DFT results

Sr2Li4SbTe2Br in P3m1 | r2SCAN+rVV10 | bulk modulus 24 GPa
RhTi9Sc8B36 in R-3m | GGA-PBEsol | bulk modulus 234 GPa
ordered Si0.5Ge2.5Sb4 in Cc | PET-MAD-S 1.6 (machine-learned potential) | bulk modulus 31 GPa
YGaSn2 in I4/mmm | r²SCAN | bulk modulus 66 GPa
Al2Fe3Si4 in Cmcm | r²SCAN | bulk modulus 191 GPa
La3Cu4As4O2 in I4/mmm | r²SCAN | bulk modulus 88 GPa
Ta2HfN in P4/nmm | HSE | bulk modulus 229 GPa
Ir3Sc4 in R-3m | r²SCAN | bulk modulus 137 GPa
IrO3 in R-3c | r²SCAN | bulk modulus 131 GPa
Bi2LaLi in P4/nmm | r2SCAN+rVV10 | bulk modulus 45 GPa
A15 Cr3Ge | r²SCAN | bulk modulus 74 GPa
full-Heusler AlRu2Ti | rVV10 | bulk modulus 206 GPa
C10H12Br10S8 in P-1 | r2SCAN+rVV10 | bulk modulus 12 GPa
V3Ca5O13 in P-6 | r²SCAN | bulk modulus 69 GPa
ZrTe2O6 in P21/c | r²SCAN | bulk modulus 37 GPa
AlAgI3Br in Pnma | r2SCAN+rVV10 | bulk modulus 10 GPa
GaV4C2S in P-6m2 | r²SCAN | bulk modulus 194 GPa
InCuAgF6 in C2/c | r²SCAN | bulk modulus 43 GPa
La3C2 in P-3m1 | MACE-MPA-0 (machine-learned potential) | bulk modulus 43 GPa
Zn3Rh4Fe in Pmmm | r²SCAN | bulk modulus 199 GPa
Sn2YCa in Amm2 | GGA-PBEsol | bulk modulus 56 GPa
InPdRuCd in F-43m | PET-OMat-S (machine-learned potential) | bulk modulus 136 GPa
Ru2GdBa3O9 in P63/mmc | r²SCAN | bulk modulus 126 GPa
Pd2SrGeP in I4mm | r²SCAN | bulk modulus 99 GPa